[DFT-PBEsol] La2Gd2O3N in Pm: mean nearest-neighbour (NN) distance of oxygen for a coordination number of 6 = 2.506 Å, mean nearest-neighbour (NN) distance of nitrogen for a coordination number of 6 = 2.477 Å